Simulation summary

magnesium lead mercury sulfide MgPbHg2S4 [I-42m, tetragonal] / HSE06 / cell volume V (Z = 2) 434.4 Å³ / volume per atom 27.15 Å³
manganese iron niobium oxide Mn2FeNbO6 [R3, rhombohedral] / r2SCAN+U / unit cell volume (hexagonal axes, Z = 3) 335.4 Å³ / volume per atom 11.18 Å³
platinum palladium nickel germanide PtPd2NiGe4 [Pm, monoclinic] / PBEsol / volume of the unit cell 122.0 Å³ / number of formula units Z 1
Hg3STe2 [Imm2, orthorhombic] / Stillinger-Weber (force field) / unit cell volume 366.3 Å³ / number of atoms in the cell 12 / volume per atom 30.53 Å³
ordered Sn0.4Si0.6 [Imm2, orthorhombic] / PBEsol / unit cell volume (20 atoms) 505.9 Å³
Al4Ni [C2/m] / PBEsol / unit cell volume 153.0 Å³ / number of formula units Z 2
Ti4CrRh3 [P4/mmm] / r2SCAN / volume of the conventional unit cell (8 atoms) 116.2 Å³
C6GeSi7 [R3m, rhombohedral] / GFN1-xTB (tight binding) / conventional cell volume (hexagonal axes) 547.9 Å³ / number of formula units Z 3
GeS2 [P21/c, monoclinic] / rVV10 / cell volume 294.2 Å³ / number of atoms in the cell 12 / volume per atom 24.52 Å³
cubic perovskite BaO3Ti / PBE / unit cell volume 65.60 Å³ / number of atoms in the cell 5
C6F6 [P21/c, monoclinic] / r2SCAN+rVV10 / unit cell volume 276.3 Å³ / number of formula units Z 2
La2FeIr4P3 [P-4m2] / r2SCAN / volume of the conventional unit cell (Z = 1) 170.3 Å³
intermetallic HfTi2Fe [Immm, orthorhombic] / PBEsol / cell volume V 125.2 Å³ / number of atoms in the cell 8 / volume per atom 15.65 Å³
francium tin arsenide Fr2SnAs2 [Ibam, orthorhombic] / r2SCAN+rVV10 / conventional cell volume 814.2 Å³ / number of atoms in the cell 20 / volume per atom 40.71 Å³
rock-salt SSn [Fm-3m, cubic] / LC-ωPBE / volume of the conventional unit cell 188.9 Å³ / number of atoms in the cell 8
BrCl3Cs2Cu [I4mm, tetragonal] / r2SCAN / unit cell volume (Z = 2) 439.8 Å³
orthorhombic OPb / MACE-MPA-0+D3(BJ) (machine-learned potential) / cell volume V 155.1 Å³ / number of formula units Z 4 / volume per atom 19.39 Å³
CrNi14Ge [P4/mmm] / r2SCAN / conventional cell volume 173.1 Å³ / number of atoms in the cell 16
AsB2In2N3 [P3m1, trigonal] / rev-vdW-DF2 / cell volume V (Z = 1) 106.9 Å³ / volume per atom 13.36 Å³
Ag2LiSb [P63/mmc] / mBEEF / unit cell volume 158.4 Å³ / number of formula units Z 2
titanium vanadium oxide TiVO4 [P21/m, monoclinic] / MACE-MPA-0 (machine-learned potential) / cell volume V 203.6 Å³ / number of atoms in the cell 12
CsK3SSe [R-3m, rhombohedral] / HSE06 / cell volume (hexagonal axes) 1404 Å³ / number of formula units Z 6
PbIn2Te4 [Cccm] / r2SCAN+rVV10 / cell volume (28 atoms) 965.7 Å³
Y2ZrInN [P4/mmm] / r2SCAN / unit cell volume (Z = 1) 104.3 Å³ / volume per atom 20.86 Å³
calcium copper sulfide CaCu2S2 [Pnnm, orthorhombic] / r2SCAN / volume of the conventional unit cell 180.5 Å³ / number of atoms in the cell 10
SiBr4 [I-42m] / r2SCAN+D3(BJ) / cell volume V 340.2 Å³ / number of atoms in the cell 10
ordered ZnS0.5Se0.5 [F-43m, cubic] / MACE-MPA-0 (machine-learned potential) / cell volume V (64 atoms) 1405 Å³
hafnium zirconium selenide Hf3ZrSe8 [C2/m, monoclinic] / rev-vdW-DF2 / volume of the unit cell 604.3 Å³ / number of formula units Z 2
InSn2Te3 [P-3m1] / r2SCAN / conventional cell volume (6 atoms) 189.2 Å³ / volume per atom 31.53 Å³
CuSSe2SrY [Cmcm, orthorhombic] / r2SCAN / volume of the conventional unit cell 558.7 Å³ / number of formula units Z 4 / volume per atom 23.28 Å³
Mg2Cd5S7 [R3m] / MACE-MPA-0 (machine-learned potential) / cell volume (hexagonal axes, 42 atoms) 1066 Å³
chalcopyrite-type P2SiZn / r2SCAN / cell volume V (16 atoms) 302.4 Å³